Compound  Symmetry  Functional  Remark  Result
HfSiAs  P4/nmm, No. 129  r²SCAN  metallic, and in good metals electrons carry most of the heat  electronic heat conductivity λe at 300 K by the Wiedemann–Franz–Lorenz law 40 W m⁻¹ K⁻¹; ratio of bulk modulus to shear modulus 1.52; longitudinal sound velocity 5.29 km s⁻¹; speed of sound (transverse waves) 3.13 km s⁻¹; mean sound velocity vm 3.47 km s⁻¹; characteristic Debye temperature Θ 397 K; lower limit of lattice thermal conductivity 0.95 W m⁻¹ K⁻¹
Mn₂Fe₅Si₈O₂₄  Pnnm, No. 58  HSE  -  maximum absolute site-projected moment within Mn spheres 4.15 μB; maximum absolute site-projected moment within Fe spheres 3.96 μB; maximum absolute site-projected moment within O spheres 0.31 μB
SrNiGa  C2/m, No. 12  r²SCAN  -  number of electrons in occupied 3d states per Ni atom 9.0; DOS-weighted average of E − EF over occupied Ni 3d states -1.71 eV; number of electrons in occupied 4s states per Ga atom 1.5; DOS-weighted average of E − EF over occupied Ga 4s states -6.17 eV; number of electrons in occupied 4p states per Ga atom 2.6; DOS-weighted average of E − EF over occupied Ga 4p states -2.42 eV
Cs₃YAc₂S₆  C2/m, No. 12  r2SCAN+rVV10  -  me* (DOS) 1.1 m_e; effective conduction band density of states (300 K) 3.1e+19 cm^-3; spacing of the two lowest CBs 0.44 eV; mh* 2.3 m_e; valence band DOS mass 4.9 m_e; effective density of states in the valence band at 300 K 2.7e+20 cm^-3